Computed values

| Compound | Method | Remark | Computed band gap E$_{g}$ of the bottom layer [eV] | Computed band gap E$_{g}$ of the top layer [eV] |
|---|---|---|---|---|
| boron nitride/W$_{0.75}$Mo$_{0.25}$Te$_{2}$ van der Waals heterostructure | HSE06 with r2SCAN's spin-orbit shift | - | 1.22 | 5.65 |
| WSTe/molybdenum disulfide van der Waals heterostructure | HSE06 with r2SCAN's spin-orbit shift | - | 2.07 | 1.65 |
| calcium iodide/WSSe van der Waals heterostructure | HSE06 with r2SCAN's spin-orbit shift | - | 1.90 | 4.65 |
| HfS2 on SnSb2Te4 | HSE06 with r2SCAN's spin-orbit shift | unreliable, as it has next to no gap | 0.585 | 2.01 |
| aluminum oxychloride/gallium germanium telluride van der Waals heterostructure | HSE06 with r2SCAN's spin-orbit shift | - | 1.58 | 7.51 |
| tin monoxide/W$_{0.75}$Mo$_{0.25}$Se$_{2}$ van der Waals heterostructure | HSE06 with r2SCAN's spin-orbit shift | - | 1.74 | 3.96 |